Computed values

r2SCAN+rVV10 run on Ba-Pd-Au-Bi compound Ba2Pd3AuBi4 [P-4m2] finished: plasma frequency = 3.85 eV, rms Fermi velocity = 5.84 ×10⁵ m/s, resistivity times mean free path = 20.4 ×10⁻¹⁶ Ω m², lowest plasma frequency = 2.69 eV, highest plasma frequency = 4.32 eV, resistivity times mean free path along best axis = 16.7 ×10⁻¹⁶ Ω m²
DFT-r2SCAN run on V-Cr-Al compound V6CrAl [Amm2] finished: plasma frequency = 2.84 eV, rms Fermi velocity = 1.83 ×10⁵ m/s, resistivity times mean free path = 12.8 ×10⁻¹⁶ Ω m², lowest plasma frequency = 2.27 eV, highest plasma frequency = 3.64 eV, resistivity times mean free path along best axis = 8.16 ×10⁻¹⁶ Ω m²
DFT-r2SCAN run on TaRh5Al4 [P4/mmm] finished: plasma frequency = 4.59 eV, rms Fermi velocity = 6.67 ×10⁵ m/s, resistivity times mean free path = 17.1 ×10⁻¹⁶ Ω m², lowest plasma frequency = 4.37 eV, highest plasma frequency = 4.69 eV, resistivity times mean free path along best axis = 16.2 ×10⁻¹⁶ Ω m²
DFT-r2SCAN run on Ga-Al compound Ga3Al11 [Immm] finished: plasma frequency = 7.32 eV, rms Fermi velocity = 10.2 ×10⁵ m/s, resistivity times mean free path = 10.1 ×10⁻¹⁶ Ω m², lowest plasma frequency = 6.22 eV, highest plasma frequency = 8.74 eV, resistivity times mean free path along best axis = 7.55 ×10⁻¹⁶ Ω m²
DFT-r2SCAN run on Nb-Pt-Ga compound NbPt12Ga3 [P4/mmm] finished: plasma frequency = 2.79 eV, rms Fermi velocity = 3.07 ×10⁵ m/s, resistivity times mean free path = 21.1 ×10⁻¹⁶ Ω m², lowest plasma frequency = 2.57 eV, highest plasma frequency = 2.90 eV, resistivity times mean free path along best axis = 19.5 ×10⁻¹⁶ Ω m²
DFT-r2SCAN run on Cu5ZnSi (copper zinc silicide) [Cmcm] finished: plasma frequency = 5.94 eV, rms Fermi velocity = 9.22 ×10⁵ m/s, resistivity times mean free path = 13.2 ×10⁻¹⁶ Ω m², lowest plasma frequency = 5.25 eV, highest plasma frequency = 6.46 eV, resistivity times mean free path along best axis = 11.1 ×10⁻¹⁶ Ω m²
DFT-r2SCAN run on LaScGe2 [Pnma] finished: plasma frequency = 2.22 eV, rms Fermi velocity = 2.75 ×10⁵ m/s, resistivity times mean free path = 28.8 ×10⁻¹⁶ Ω m², lowest plasma frequency = 1.43 eV, highest plasma frequency = 3.17 eV, resistivity times mean free path along best axis = 14.5 ×10⁻¹⁶ Ω m²
DFT-r2SCAN run on Hf4VN4 (hafnium vanadium nitride) [I4/m] finished: plasma frequency = 3.13 eV, rms Fermi velocity = 3.95 ×10⁵ m/s, resistivity times mean free path = 22.7 ×10⁻¹⁶ Ω m², lowest plasma frequency = 2.71 eV, highest plasma frequency = 3.33 eV, resistivity times mean free path along best axis = 21.1 ×10⁻¹⁶ Ω m²
DFT-r2SCAN run on Nb-W-Mo compound Nb3W4Mo4 [C2/m] finished: plasma frequency = 6.87 eV, rms Fermi velocity = 8.27 ×10⁵ m/s, resistivity times mean free path = 9.07 ×10⁻¹⁶ Ω m², lowest plasma frequency = 6.62 eV, highest plasma frequency = 7.26 eV, resistivity times mean free path along best axis = 8.00 ×10⁻¹⁶ Ω m²
r2SCAN+rVV10 run on Sr4MnAs4 [P42/nmc] finished: plasma frequency = 1.25 eV, rms Fermi velocity = 2.69 ×10⁵ m/s, resistivity times mean free path = 90.4 ×10⁻¹⁶ Ω m², lowest plasma frequency = 0.80 eV, highest plasma frequency = 1.42 eV, resistivity times mean free path along best axis = 71.5 ×10⁻¹⁶ Ω m²
DFT-r2SCAN run on Mg2Pt6B [P4/mmm] finished: plasma frequency = 3.67 eV, rms Fermi velocity = 4.08 ×10⁵ m/s, resistivity times mean free path = 16.8 ×10⁻¹⁶ Ω m², lowest plasma frequency = 3.46 eV, highest plasma frequency = 4.04 eV, resistivity times mean free path along best axis = 15.2 ×10⁻¹⁶ Ω m²
DFT-r2SCAN run on Mg2In8Al [P4/mmm] finished: plasma frequency = 7.45 eV, rms Fermi velocity = 11.5 ×10⁵ m/s, resistivity times mean free path = 10.6 ×10⁻¹⁶ Ω m², lowest plasma frequency = 6.95 eV, highest plasma frequency = 7.69 eV, resistivity times mean free path along best axis = 10.1 ×10⁻¹⁶ Ω m²